Computed values

CaPtSr (P21/c) was studied in DFT-r2SCAN, where its magnetic moment per atom equals 0.0 μB/atom.
A (001) slab of Ga2MgO8V3 (C2/m) (terminated by Ga over 4 O, from the bulk band edges) was studied in DFT-HSE06, where its surface IP equals 4.9 eV.
Within DFT-HSE06, LiPu2S4Sc (P2/m) is found to have a calculated Eg of 0.0 eV.
Co2HfNi2Pt (Imm2) (periodic 1/1 multilayer) was studied in DFT-r2SCAN, where its calculated Eg equals 0.0 eV.
Ba3Ge6O9N4 (P3) was studied in r²SCAN shifted to the HSE06 gap, where its refractive index in the long-wavelength limit equals 1.83, its electronic part of the relative permittivity (εel) equals 3.34, its n(589 nm) equals 1.86, its long-wavelength Δn equals 0.011, its birefringence at a wavelength of 589 nm equals 0.011 and its constringence equals 43.
Ga on Te's site in chalcopyrite CuGaTe2 (I-42d) was studied in DFT-HSE06 (remark: further charges may be stable), where its (−1/−2) level relative to the valence band maximum equals 1.28 eV and its (−1/−2) level's depth below the conduction band minimum equals 0.11 eV.
La2Fe2SiGe3 (Cm) was studied in PET-OMat-S (machine-learned potential), where its compression modulus equals 89 GPa.
olivine-type InLiO4Si (evaluated at temperature T = 300 K) was studied in DFT-r2SCAN, where its phonon thermal conductivity along the a axis equals 3.3 W/(m K), its κL along b equals 4.5 W/(m K) and its lattice thermal conductivity along [001] equals 4.0 W/(m K).
Zn5Cd3S2Se4Te2 (Cm) was studied in vdW-DF3-opt1 (remark: doubtful: the gap is so narrow that the bands may be inverted), where its harmonic average of the effective mass of holes over crystal directions equals 0.132 m0.
Within r²SCAN+U, F6MnW (R-3) (remark: elastically unstable) is found to have an elastic tensor component C15 of 15.7 GPa.
Pd5GeSb (P4/mmm) was studied in r²SCAN+rVV10, where its magnetic moment per atom equals 0.0 μB/atom.
Within DFT-r2SCAN, C2NbTa2 (C2/c) is found to have a Ta 5d PDOS at EF (states/eV/Ta atom) of 0.46, a Nb 4d PDOS at EF (states/eV/Nb atom) of 0.51 and a C 2p PDOS at EF (states/eV/C atom) of 0.083.
Cs2Ho2PuS6 (C2/m) was studied in r²SCAN+rVV10, where its conduction-band density-of-states effective mass equals 15 m0, its effective density of states in the conduction band at 300 K equals 1.5e+21 cm⁻³, its energy of the next same-spin conduction band above the lowest conduction band equals 0.18 eV, its effective mass of a hole (m*h) equals 2.1 m0, its DOS effective mass m*_DOS (holes) equals 2.4 m0 and its Nv at 300 K equals 9.5e+19 cm⁻³.
Al3Cu2NiZr3 (P-62m) was studied in DFT-PBEsol, where its lowest optical phonon frequency at Γ (imaginary shown as negative) equals 132.0 cm^-1, its ab-plane electron-phonon resistivity at 300 K equals 97.05 μΩ cm, its phonon resistivity ρph parallel to c at T = 300 K equals 37.97 μΩ cm, its EPC constant λ equals 0.395 and its electron MFP at 300 K equals 4.500 nm.
GeMnNd (P4/nmm) was studied in DFT-r2SCAN (remark: 4f moments left out), where its magnetic moment per atom equals 0.0 μB/atom.
Conduction electrons in Ag2HgSe2SnTe2 (Fmm2) was studied in r²SCAN with spin–orbit coupling (remark: The undoped crystal's own electrons and holes change the coefficient by 10 μV/K or more up to 10¹⁹ per cm³ at 300 K, up to 10¹⁹ at 600 K and up to 10²⁰ at 900 K, and the second set's often at heavier doping and lower temperature too. Those values hang on the overlap, and on giving electrons and holes the same relaxation time. r2SCAN can close a real gap. HSE06 gives these bands a gap of 0.12 eV), where its S at carrier concentration 1e+18 cm⁻³ and T = 300 K equals -43 uV/K, its S at carrier concentration 1e+19 cm⁻³ and T = 300 K equals -112 uV/K and its S at carrier concentration 1e+20 cm⁻³ and T = 300 K equals -45 uV/K.
BaInAlTe4 (P4/nbm) (at 600 K) was studied in r²SCAN+rVV10, where its phonon thermal conductivity along the a axis equals 0.77 W/(m K), its κL along b equals 0.77 W/(m K) and its lattice thermal conductivity along [001] equals 1.1 W/(m K).
Within r²SCAN+rVV10, Ca4N4Zr (P-1) is found to have a magnetic moment per atom of 0.0 μB/atom.
Within HSE06 with spin–orbit coupling, holes in the valence band of Ba2BiCa2SSb (I4mm) is found to have a (S²σ/τ)_max at T = 300 K of 5.0 ×10¹⁰ W/(m K² s), a (S²σ/τ)_max at T = 600 K of 10 ×10¹⁰ W/(m K² s) and a (S²σ/τ)_max at T = 900 K of 16 ×10¹⁰ W/(m K² s).
Ba3CaNi (Pm-3m) was studied in DFT-r2SCAN, where its L* equals 80, its CIELAB a* (+ red, − green) equals 0.00, its b* equals 2 and its C* (CIELAB color) equals 2.
Within DFT-r2SCAN, GaIrRuSi (F-43m) is found to have a Ru 4d electron count per atom (filled states) of 7.6, an occupied Ru 4d band center relative to the Fermi level of -3.45 eV, an Ir 5d electron count per atom (filled states) of 8.1, an occupied Ir 5d band center relative to the Fermi level of -4.36 eV, a Ga 4s electron count per atom (filled states) of 1.0 and an occupied Ga 4s band center relative to the Fermi level of -8.94 eV.
Within r²SCAN+rVV10, Br6SnTl3 (R-3) is found to have a Tl-site Vzz of 10.8 ×10²¹ V/m² and an electric field gradient asymmetry η at the thallium nucleus of 0.30.
P63/mmc Ti(10-10) on Fm-3m PbS(100) was studied in r²SCAN+rVV10, where its smallest cross-interface atomic separation equals 2.35 Å.
Within r²SCAN+U, AsBiCoO5 (P-1) is found to have a Co quadrupolar coupling constant CQ (absolute value) of 85.1 MHz, a position of the highest-frequency peak in the cobalt NQR spectrum of 16.8 MHz, an As-site Vzz of -3.10 ×10²¹ V/m², an electric field gradient asymmetry η at the arsenic nucleus of 0.54, an As quadrupolar coupling constant CQ (absolute value) of 23.3 MHz and a position of the highest-frequency peak in the arsenic NQR spectrum of 12.2 MHz.
Within r²SCAN+rVV10 with HSE06 band edges, an O dopant on a Cl site in BaCl6Pt (C2/c) (8f site, fractional coordinates 0.2, 0.49, 0.5) is found to have an unpaired electron number in the q = +1 state of 0.00, an unpaired electron number in the q = 0 state of 1 and an unpaired electron number in the q = -1 state of 0.00.
Within DFT-r2SCAN, BaLu2S4 (Pnma) is found to have an elastic tensor component C44 of 44.8 GPa, an elastic tensor component C55 of 34.0 GPa and an elastic tensor component C66 of 38.4 GPa.
Ba4PI3 (Cmmm) was studied in r²SCAN+rVV10, where its average net Bader charge per Ba atom equals 1.23 e, its average net Bader charge per P atom equals -2.02 e and its average net Bader charge per I atom equals -0.97 e.
Within HSE06 with spin–orbit coupling, holes in SrAg2F8 (I422) is found to have a S at carrier concentration 1e+18 cm⁻³ and T = 900 K of 830 uV/K, a S at carrier concentration 1e+19 cm⁻³ and T = 900 K of 632 uV/K, a S at carrier concentration 1e+20 cm⁻³ and T = 900 K of 434 uV/K and a S at carrier concentration 1e+21 cm⁻³ and T = 900 K of 241 uV/K.
Within DFT-r2SCAN, Al5S8Zn (F-43m) is found to have a mean atoms-in-molecules (AIM) basin volume for Zn of 13.2 Å³, a mean atoms-in-molecules (AIM) basin volume for Al of 5.1 Å³ and a mean atoms-in-molecules (AIM) basin volume for S of 26.6 Å³.
Holes in the valence band of F7HfY (P21) was studied in HSE06 with spin–orbit coupling (remark: The holes are so heavy that they may hop rather than move in bands, which the calculation assumes), where its S at carrier concentration 1e+18 cm⁻³ and T = 900 K equals 847 uV/K, its S at carrier concentration 1e+19 cm⁻³ and T = 900 K equals 649 uV/K, its S at carrier concentration 1e+20 cm⁻³ and T = 900 K equals 451 uV/K and its S at carrier concentration 1e+21 cm⁻³ and T = 900 K equals 255 uV/K.
Within DFT-r2SCAN, La2MnP4Rh3 (P-4m2) is found to have a distance between the nearest rhodium and phosphorus atoms of 2.35 Å, a distance between the nearest manganese and phosphorus atoms of 2.50 Å and a distance between the nearest lanthanum and phosphorus atoms of 3.14 Å.
AsRh4Sn3 (Pm) was studied in DFT-r2SCAN, where its Rh 4d PDOS at EF (states/eV/Rh atom) equals 0.48, its Sn 5s PDOS at EF (states/eV/Sn atom) equals 0.053, its Sn 5p PDOS at EF (states/eV/Sn atom) equals 0.37, its As 4s PDOS at EF (states/eV/As atom) equals 0.048 and its As 4p PDOS at EF (states/eV/As atom) equals 0.40.